DFT results

## Ga2Mn2S5 [P-3m1, no. 164]
r2SCAN results
volume of the unit cell (9 atoms): 182.6 Å³

## L21 GaMnNi2
r2SCAN results
cell volume: 192.0 Å³
number of atoms in the cell: 16
volume per atom: 12.00 Å³

## SnCu7S8 [F-43m, no. 216]
r2SCAN results
conventional cell volume: 1165 Å³
number of formula units Z: 4

## AlInO3 [R-3c, no. 167]
revPBE+D3(BJ) results
cell volume V (hexagonal axes): 301.8 Å³
number of atoms in the cell: 30